At the r2SCAN shifted to the HSE06 gap level, AgUVO₆ (P2₁/c) shows a refractive index at 589 nm (at 35° from c) of 2.14, a refractive index at 589 nm (along b) of 2.15 and a refractive index at 589 nm (at 29° from a) of 2.29. At the r2SCAN+rVV10 shifted to the HSE06 gap level, ordered Rb₁.₅Li₀.₅NpSe₃ (C2/m) shows a refractive index at 589 nm (perpendicular to the ab plane) of 2.28, a refractive index at 589 nm (at 28° from b) of 2.53 and a refractive index at 589 nm (at 28° from a) of 2.56. At the r2SCAN shifted to the HSE06 gap level, LiMgGaF₆ (P4₂nm) shows a refractive index at 589 nm (across c) of 1.41 and a refractive index at 589 nm (along c) of 1.43. At the r2SCAN+rVV10 shifted to the HSE06 gap level, ordered Hg₀.₄Cd₀.₄Zn₀.₂Se (I-4m2) shows a refractive index at 589 nm (across c) of 2.76 and a refractive index at 589 nm (along c) of 2.96. At the r²SCAN level, Fe4Co3NiB4 (Amm2) shows a refractive index at 589 nm of 3.332 and a refractive index at 193 nm of 1.597. At the r2SCAN+rVV10 shifted to the HSE06 gap level, NH4V3O8 (P21/m) shows a refractive index at 589 nm (at 7° from c) of 2.10, a refractive index at 589 nm (along b) of 2.28 and a refractive index at 589 nm (nearly perpendicular to the bc plane) of 2.34. According to r2SCAN+rVV10 shifted to the HSE06 gap, KGa₂PaBr₈ (P2/m) has a refractive index at 589 nm (at 25° from a) of 2.07, a refractive index at 589 nm (at 26° from c) of 2.33 and a refractive index at 589 nm (along b) of 2.48. According to r2SCAN+rVV10 shifted to the HSE06 gap, Rb₂Mg₃GeAs₄ (C222) has a refractive index at 589 nm (along a) of 2.85, a refractive index at 589 nm (along b) of 2.58 and a refractive index at 589 nm (along c) of 2.80.